DFT results

We ran DFT (LDA) on diamond-cubic Sn and found that its cell volume V (8 atoms) is 271.4 Å³. We ran DFT (r2SCAN) on Mg$_{4}$Rh$_{3}$Au in R$\bar{3}$m, #166 and found that its conventional cell volume (hexagonal axes, Z = 3) is 364.6 Å³.